r²SCAN+rVV10 run on AgCu2PTe4 (I-42m, #121), (111) surface plane finished: surface energy = 0.47 J/m²